Simulation summary

Calculations on HfPt8 (I4/mmm) with r2SCAN+SOC yield a volume of the conventional unit cell of 281.2 Å³, a number of formula units Z of 2 and a volume per atom of 15.62 Å³.
Calculations on MgZn3Se3Te (R3m) with MACE-MPA-0 (machine-learned potential) yield a cell volume (hexagonal axes, 24 atoms) of 626.8 Å³ and a volume per atom of 26.12 Å³.
Calculations on In2IClBr4 (P1) with r2SCAN+D3(BJ) yield a unit cell volume (8 atoms) of 259.5 Å³ and a volume per atom of 32.44 Å³.
With r2SCAN, we obtain for HfZr2TiN2 (Amm2) a conventional cell volume (12 atoms) of 179.8 Å³.
Calculations on HfZrTi2Si8 (C222) with PET-OMat-S (machine-learned potential) yield a conventional cell volume of 369.6 Å³ and a number of formula units Z of 2.
Calculations on ScRhIr5SnB (Imm2) with r2SCAN yield a volume of the conventional unit cell of 259.2 Å³ and a number of formula units Z of 2.
With r2SCAN+SOC, we obtain for Ru2CuAl3 (Cmmm) a volume of the unit cell (Z = 2) of 157.3 Å³.
Calculations on RbZr2Pd2As3 (P-3m1) with r2SCAN yield a conventional cell volume of 187.7 Å³, a number of atoms in the cell of 8 and a volume per atom of 23.46 Å³.
Calculations on Eu2CN2O2 (P-3m1) with SevenNet-0 (machine-learned potential) yield a unit cell volume (Z = 1) of 108.5 Å³.
With r2SCAN+rVV10, we obtain for La3Sb2Te (Immm) a conventional cell volume of 413.2 Å³ and a number of formula units Z of 2.
Calculations on NaLaTi2O6 (Pmc21) with r2SCAN yield a unit cell volume of 232.2 Å³, a number of formula units Z of 2 and a volume per atom of 11.61 Å³.
Calculations on Pd3Ga (Pm-3m) with r2SCAN yield a conventional cell volume of 58.64 Å³ and a number of atoms in the cell of 4.
With r2SCAN+U, we obtain for Y2FeMoO6 (R3) a unit cell volume (hexagonal axes) of 371.1 Å³, a number of atoms in the cell of 30 and a volume per atom of 12.37 Å³.
With PBEsol, we obtain for Zn4HfSiO8 (I-4) a unit cell volume of 347.8 Å³ and a number of formula units Z of 2.
Calculations on MoIr (P-3m1) with PET-OMAD-S (machine-learned potential) yield a volume of the unit cell (Z = 4) of 118.0 Å³.
Calculations on InGa3PAs3 (R3m) with r2SCANh yield a unit-cell volume (hexagonal axes) of 560.2 Å³ and a number of formula units Z of 3.
Calculations on SrPdPt2O6 (Cmmm) with PBEsol yield a volume of the unit cell of 243.9 Å³ and a number of atoms in the cell of 20.
Calculations on Y2PdTe (R3m) with r2SCAN yield a conventional cell volume (hexagonal axes) of 328.7 Å³ and a number of formula units Z of 3.
Calculations on MoVTe4 (P-6m2) with rev-vdW-DF2 yield a unit-cell volume of 151.2 Å³ and a number of atoms in the cell of 6.
With HSEsol, we obtain for Zr2VB4 (Immm) a unit cell volume (Z = 2) of 150.0 Å³.
With GFN1-xTB (tight binding), we obtain for zinc-blende TiC (F-43m) a conventional cell volume of 95.75 Å³ and a number of formula units Z of 4.
With r2SCAN, we obtain for Hf2NiSi4SbTe (Cmmm) a unit cell volume of 641.5 Å³ and a number of formula units Z of 4.
Calculations on GeS2 (Pna21) with PBEsol yield a cell volume (12 atoms) of 277.8 Å³.
Calculations on Fe2CrCSn (P4/mmm) with PET-OMat-S (machine-learned potential) yield a volume of the unit cell (5 atoms) of 58.88 Å³.